formula, space group, case, method, remark, result
BaCa2Y6O12, P-6, at 300 K, r²SCAN, -, lattice thermal conductivity along the a axis 2.3 W/(m K); lattice thermal conductivity along the b axis 2.3 W/(m K); c-axis phonon thermal conductivity k_ph 5.5 W/(m K)
Zn2Si2AsP3, C2, -, r²SCAN, -, theoretical density 3.77 g cm⁻³; energy above the convex hull of competing phases 4 meV/atom; cohesive energy (E_coh) 3.53 eV/atom
Pd9AuIn2, P4/mmm, -, r²SCAN, -, elastic shear modulus 39.5 GPa; Young's modulus 110 GPa; Poisson ratio (ν) 0.39; theoretical density 12.1 g cm⁻³; inverse volume compressibility 166 GPa; elastic anisotropy (universal index) 2.7
chalcopyrite AgInS2, I-42d, Sr on Ag's site, r2SCAN with HSE06 band edges, -, (+/0) level relative to the valence band maximum 1.44 eV; (+/0) level's depth below the conduction band minimum 0.02 eV
V2Fe3Ni4, C2/m, -, PBEsol+DMFT, -, calculated electronic band gap 0.00 eV
BaPbWO6, P312, -, GGA-PBEsol, -, CBM effective mass 0.45 m_0
Ba3Al, Cmcm, -, r²SCAN, -, elastic stiffness constant C11 18.3 GPa; elastic stiffness constant C12 10.7 GPa; elastic stiffness constant C13 7.1 GPa; elastic stiffness constant C22 17.9 GPa; elastic stiffness constant C23 5.9 GPa; elastic stiffness constant C33 18.8 GPa
Au6GaSn, R-3, -, r²SCAN, -, Im ε_inter at ħω = 3 eV 8.5; Im ε_inter at ħω = 5 eV 4.8
YAl2Ge2, P-3m1, -, r²SCAN, -, number of electrons in occupied 4p states per Ge atom 3.2; barycentre of the filled part of the Ge 4p band referenced to the Fermi energy -3.74 eV
cubic CdF2(111) with a cubic MgAg(110) overlayer, -, -, r2SCAN+rVV10 with HSE06 band edges, this method failed a lab check: a barrier's change between two metals on one substrate, n-type SBH 0.177 eV; p-type SBH 5.05 eV
ZrNBr, R-3m, Br interstitial, HSE, -, (+/-) level relative to the valence band maximum 1.77 eV; (+/-) level's depth below the conduction band minimum 0.59 eV
tetragonal PbClF(001) on a rhombohedral KErS2(0001) substrate, -, -, r2SCAN+rVV10, -, interfacial work of separation 0.209 J m⁻²; shortest interatomic distance across the interface 3.30 angstrom; interface dipole barrier 1.67 eV
RbBa2PuO6, P21/c, -, r2SCAN shifted to the HSE06 gap, -, refractive index at 11° from [001] at a wavelength of 589 nm 2.07; index of refraction for b-polarized light (589 nm) 2.09; index of refraction at 23° to the a-axis for a wavelength of 589 nm 2.10
Pt2PdFe9, P4/mmm, -, EAM (force field), -, bulk modulus 150 GPa
Pnma SrHfO3(010) on Fm-3m NiO(100), -, -, r2SCAN+rVV10, -, interfacial work of separation 2.40 J m⁻²; shortest interatomic distance across the interface 2.07 angstrom; interface dipole barrier -0.509 eV
K5Li2EuF10, Pnma, -, r²SCAN, -, DOS effective mass m_d* of the conduction band 22 m_0; effective DOS N_c (T = 300 K) 2.6e+21 cm^-3; spacing of the two lowest conduction bands in the spin channel of the CBM 0.00 eV; energy of the opposite-spin conduction band minimum above the CBM 3.74 eV; m_dh* 42 m_0; N_v at 300 K 6.9e+21 cm^-3
Ti2TaSi2, P4/mbm, -, r²SCAN, "metallic, and in good metals electrons carry most of the heat", carrier thermal conductivity at 300 K according to the Wiedemann–Franz law 40 W/(m K); B/G 1.49; longitudinal sound velocity 6.76 km s⁻¹; shear wave velocity 4.02 km s⁻¹; v_m 4.45 km s⁻¹; Debye characteristic temperature 535 K; minimal lattice thermal conductivity (k_min) 1.3 W/(m K)
Tl2Sn2S5, C2/c, (11-1) surface plane, r2SCAN+rVV10, -, E_vac − E_VBM 5.70 eV
θ-Al2O3, C2/m, substitutional Mg on the Al site neighboring substitutional N on the O site, HSE, Mg_Al–N_O(+3) has rearranged away from the named sites; the host may rearrange around Mg_Al–N_O(+3), defect magnetic moment μ in the q = +3 state 1 μ_B
GeNb(PO4)3, R3c, -, r²SCAN, -, theoretical density 3.33 g cm⁻³
Cd5ZnBr12, C2/m, -, r2SCAN + spin-orbit coupling, -, energy separation of the spin-split valence bands 0.00 meV; spin-splitting coefficient α_VB 0.00 eV Å; spin-orbit-induced spin splitting in the conduction band 0.00 meV; conduction band spin splitting parameter α_c 0.00 eV Å
Ti3Fe2Ga3, P-62m, -, r2SCAN + spin-orbit coupling, -, total spin magnetisation (μ₀M_spin) 0.18 T
K2Dy(CO3)(PO4), P21/m, -, r²SCAN, -, elastic shear modulus 9 GPa; Young's modulus 26 GPa
Al2BiP, I-42d, -, r2SCAN+rVV10, -, theoretical density 4.81 g cm⁻³; energy above the convex hull of competing phases 66 meV/atom; cohesive energy (E_coh) 3.69 eV/atom